DFT results

Task: estimate the r2SCAN+rVV10 with HSE06 band edges result for Pm-3m Sr3SnO(100) on Fm-3m CsF(100), fit 2 (remark: this method failed a lab check: a barrier's change between two metals on one substrate).
Answer: Schottky barrier Φn 1.60 eV and Schottky barrier Φp 5.75 eV

Task: estimate the r2SCAN+rVV10 with HSE06 band edges result for the ZrTe (10-11)/Cu2O (110) contact (remark: this method failed a lab check: a barrier's change between two metals on one substrate).
Answer: Schottky barrier Φn 0.630 eV and Schottky barrier Φp 1.32 eV